With r2SCAN meta-GGA, we obtain for CaLaO2(O2) (space group Cm) an elastic constant (C44) of 20.3 GPa, an elastic constant (C55) of 33.6 GPa, an elastic constant (C66) of 23.3 GPa, an elastic constant (C15) of 2.1 GPa, an elastic constant (C25) of 13.2 GPa and an elastic constant (C35) of 21.8 GPa.